Formula	Space group	System	Method	Result
Mo$_{3}$Al$_{2}$O$_{12}$	No. 148	-	r2SCAN meta-GGA	cell volume per atom 16 A^3/atom
ZnCd$_{7}$Te$_{8}$	No. 216	F$_{Te}$ center, crystallographic site 16e, x/a = 0.38, y/b = 0.38, z/c = 0.38	r2SCAN+rVV10 with HSE06 band edges	(+/−) level relative to the valence band maximum 1.06 eV; (+/−) level's depth below the conduction band minimum 0.55 eV